First-principles data

SrSnSe2F (space group P4/nmm) by r2SCAN => reflectance (450 nm) 31 %, reflectance (550 nm) 21 %, reflectance (633 nm) 16 %, reflectance (650 nm) 19 %
WMnP2 (space group P6_3/mmc) by r2SCAN => reflectance (450 nm) 48 %, reflectance (550 nm) 47 %, reflectance (633 nm) 48 %, reflectance (650 nm) 47 %
Ca5ZnPb3 (space group P6_3/mcm) by r2SCAN => reflectance (450 nm) 55 %, reflectance (550 nm) 54 %, reflectance (633 nm) 52 %, reflectance (650 nm) 52 %
La2Pt3AgGe4 (space group P-4m2) by r2SCAN => reflectance (450 nm) 44 %, reflectance (550 nm) 43 %, reflectance (633 nm) 48 %, reflectance (650 nm) 49 %
CaNb4O6 (space group P4/mmm) by r2SCAN => reflectance (450 nm) 31 %, reflectance (550 nm) 46 %, reflectance (633 nm) 41 %, reflectance (650 nm) 40 %
LaPtGa2Al4 (space group P4/mmm) by r2SCAN => reflectance (450 nm) 50 %, reflectance (550 nm) 51 %, reflectance (633 nm) 51 %, reflectance (650 nm) 51 %
RhPd2Cu (space group P4/mmm) by r2SCAN => reflectance (450 nm) 65 %, reflectance (550 nm) 70 %, reflectance (633 nm) 73 %, reflectance (650 nm) 73 %
La2Cu4ZnGa3 (space group P-4m2) by r2SCAN => reflectance (450 nm) 50 %, reflectance (550 nm) 53 %, reflectance (633 nm) 61 %, reflectance (650 nm) 62 %
Sr4Au9Al13 (space group P-6m2) by r2SCAN => reflectance (450 nm) 50 %, reflectance (550 nm) 55 %, reflectance (633 nm) 65 %, reflectance (650 nm) 66 %
Ba2GaAsP (space group Pmmn) by r2SCAN+rVV10 => reflectance (450 nm) 32 %, reflectance (550 nm) 31 %, reflectance (633 nm) 29 %, reflectance (650 nm) 29 %
La4AuC (space group C2/c) by r2SCAN => reflectance (450 nm) 50 %, reflectance (550 nm) 54 %, reflectance (633 nm) 54 %, reflectance (650 nm) 54 %
MgV4AlC2 (space group P-6m2) by r2SCAN => reflectance (450 nm) 46 %, reflectance (550 nm) 50 %, reflectance (633 nm) 48 %, reflectance (650 nm) 48 %
Rh4GaGe3 (space group R3) by r2SCAN => reflectance (450 nm) 53 %, reflectance (550 nm) 52 %, reflectance (633 nm) 49 %, reflectance (650 nm) 48 %
LaPtCu (space group P6_3/mmc) by r2SCAN => reflectance (450 nm) 50 %, reflectance (550 nm) 48 %, reflectance (633 nm) 47 %, reflectance (650 nm) 45 %
MgAgInSn (space group Cm) by r2SCAN => reflectance (450 nm) 70 %, reflectance (550 nm) 69 %, reflectance (633 nm) 66 %, reflectance (650 nm) 65 %
TiVCrFe (space group P4mm) by r2SCAN => reflectance (450 nm) 54 %, reflectance (550 nm) 52 %, reflectance (633 nm) 52 %, reflectance (650 nm) 53 %